compound & symmetry & functional & remark & result \\
\hline
Sn₂In₂Sc & No. 65 & PBE & - & unit-cell volume (Z = 4) 507.8 Å³ \\
W2MoSnS8 & P-6m2 & GFN1-xTB (tight binding) & doubtful: it relaxed to a cell whose proportions differ from the given one's by over 8% & unit cell volume 205.0 Å³; number of formula units Z 1 \\
Al₃CuCo & No. 160 & EAM (force field) & - & unit-cell volume (hexagonal axes, Z = 3) 218.8 Å³ \\
AlWTi₂ & No. 123 & r2SCAN & - & unit cell volume (4 atoms) 64.40 Å³ \\
GaIn₃SbAs₃ & No. 160 & MS1 & - & unit-cell volume (hexagonal axes) 691.9 Å³; number of formula units Z 3 \\
W₄ZrHf & No. 216 & r2SCAN+D3(BJ) & - & volume of the unit cell 435.6 Å³; number of formula units Z 4 \\
Al₂Zr₅B₈ & No. 187 & r2SCAN & - & unit cell volume 186.6 Å³; number of formula units Z 1 \\
CaCl2-type RuO₂ & - & HSE06 & - & cell volume V 61.23 Å³; number of atoms in the cell 6 \\